Computed values

1. CuSe6Br2 [P-1, #2]: DFT (r2SCAN) magnetic moment 0.00 μB/formula unit
2. CaMo6S8 [R-3]: DFT (r2SCAN) magnetic moment 0.00 μB/formula unit
3. Ta4WC5 [I4/m, #87]: DFT (r2SCAN) magnetic moment 0.00 μB/formula unit
4. Lu2W3O12 [Pbcn]: r2SCANh magnetic moment 0.00 μB/formula unit